Simulation summary

Crystal; Space group; Case; Theory; Remark; Result
MnWC2; P63/mmc; fixed MnWN2 cell; WC; doubtful; spin polarization near E_F 16.58 %
Y2CoNi3Si4; P-4m2; -; r2SCAN; -; "spin polarization near E_F 5.21 %; largest atomic spin magnetic moment 0.958 μ_B"
RhPd; P-6m2; fixed PtPd cell; r2SCAN; -; "spin polarization near E_F -44.92 %; largest atomic spin magnetic moment 1.298 μ_B"
Cr2Co3; I4/mmm; pressurized to 20 GPa; PBEsol; doubtful; spin polarization near E_F -5.07 %
AgFeS2; P63/mmc; -; v2-sregTM; -; "spin polarization near E_F -97.07 %; largest atomic spin magnetic moment 0.864 μ_B"
MnFe2PdNi2; P4mm; (110) surface, 3.7 Å film; HSE06; doubtful; spin polarization near E_F -9.09 %
MnCu2In; Fm-3m; (110) surface, 6.5 Å film; r2SCAN; -; "spin polarization near E_F -13.94 %; largest atomic spin magnetic moment 4.281 μ_B"